hexagonal TaGe2 (#180) / DFT (r2SCAN) / volume of the conventional unit cell (9 atoms): 144.3 Å³
wurtzite CdTe (P63mc) / bond-order (force field) / volume of the conventional unit cell: 136.4 Å³ / number of formula units Z: 2
BaThP2 (R-3m) / DFT (r2SCAN) / volume of the conventional unit cell (hexagonal axes, Z = 3): 360.7 Å³
tetragonal Ta3VPt4 (#139) / HISS / volume of the conventional unit cell (Z = 2): 246.5 Å³ / volume per atom: 15.40 Å³
orthorhombic ZnO (#61) / DFT (PBEsol) / volume of the conventional unit cell (16 atoms): 197.4 Å³ / volume per atom: 12.34 Å³
trigonal SnGeO3 (#162) / DFT (r2SCAN) / volume of the conventional unit cell: 208.8 Å³ / number of atoms in the cell: 10 / volume per atom: 20.88 Å³
trigonal SnHfMoS6 (#156) / r²SCAN+rVV10 / volume of the conventional unit cell: 189.4 Å³ / number of atoms in the cell: 9 / volume per atom: 21.04 Å³
B2 MgAu / MS2 / volume of the conventional unit cell: 34.63 Å³ / number of atoms in the cell: 2 / volume per atom: 17.31 Å³
Co2Si3 (P-3m1) / revTPSS / volume of the conventional unit cell (5 atoms): 57.74 Å³
orthorhombic In2GaP3 (#36) / DFT (PBE) / volume of the conventional unit cell: 585.8 Å³ / number of formula units Z: 4 / volume per atom: 24.41 Å³
rock-salt BaTe (Fm-3m) / DFT (r2SCAN) / volume of the conventional unit cell: 353.7 Å³ / number of formula units Z: 4
hexagonal KBeP (#194) / DFT (PBEsol) / volume of the conventional unit cell (6 atoms): 121.8 Å³ / volume per atom: 20.29 Å³
rhombohedral RbICl6 (#166) / DFT (PBEsol) (remark: doubtful: two programs disagree under PBEsol) / volume of the conventional unit cell (hexagonal axes): 733.8 Å³ / number of atoms in the cell: 24
Ca3PdIn3Ga2 (P-62m) / DFT (r2SCAN) / volume of the conventional unit cell: 209.2 Å³ / number of formula units Z: 1 / volume per atom: 23.24 Å³
cubic Ca4TeO3 (#221) / DFT-LDA / volume of the conventional unit cell (8 atoms): 147.8 Å³
In2SbAs (P-4m2) / DFT-LDA / volume of the conventional unit cell (4 atoms): 120.8 Å³ / volume per atom: 30.21 Å³
SrNb6O16 (Amm2) / DFT (r2SCAN) / volume of the conventional unit cell: 593.7 Å³ / number of formula units Z: 2
Y2Cu2In (Immm) / HISS / volume of the conventional unit cell: 214.4 Å³ / number of formula units Z: 2
monoclinic Sc2Re (#6) / DFT (r2SCAN) / volume of the conventional unit cell: 1391 Å³ / number of formula units Z: 22
orthorhombic Cr2MoO9 (#65) / SevenNet-l3i5 (machine-learned potential) / volume of the conventional unit cell: 339.4 Å³ / number of formula units Z: 2
tetragonal Zr5In2Sn (#139) / DFT (PBEsol) / volume of the conventional unit cell: 342.6 Å³ / number of atoms in the cell: 16 / volume per atom: 21.41 Å³
alpha-Sn (Fd-3m) / DFT (PBE) / volume of the conventional unit cell (8 atoms): 294.5 Å³
rock-salt HgTe / PET-OMat-S (machine-learned potential) / volume of the conventional unit cell: 232.5 Å³ / number of atoms in the cell: 8
tetragonal WO3 (#130) / PET-OMAD-S (machine-learned potential) / volume of the conventional unit cell: 218.6 Å³ / number of formula units Z: 4
trigonal Cr3ReO8 (#164) / DFT (r2SCAN) / volume of the conventional unit cell: 120.2 Å³ / number of formula units Z: 1
tetragonal AlGaTe2 (#123) / hybrid DFT (HSE06) / volume of the conventional unit cell: 99.04 Å³ / number of formula units Z: 1 / volume per atom: 24.76 Å³
HgCdP4 (C2221) / r²SCAN+rVV10 / volume of the conventional unit cell: 528.7 Å³ / number of atoms in the cell: 24
SrPbTi2O6 (I-42m) / MACE-MPA-0 (machine-learned potential) / volume of the conventional unit cell: 248.3 Å³ / number of atoms in the cell: 20
monoclinic ScAgS2O8 (#12) / DFT (r2SCAN) / volume of the conventional unit cell: 327.1 Å³ / number of formula units Z: 2
CaAl2S4 (I-4) / DFT (r2SCAN) / volume of the conventional unit cell (Z = 2): 324.5 Å³
NiAs-type MnSe / DFT (r2SCAN) / volume of the conventional unit cell (Z = 2): 78.96 Å³
tetragonal La2Al4Si4ON (#123) / DFT (r2SCAN) (remark: doubtful: it relaxed to a cell whose proportions differ from the given one's by over 8%) / volume of the conventional unit cell (Z = 1): 211.9 Å³ / volume per atom: 17.66 Å³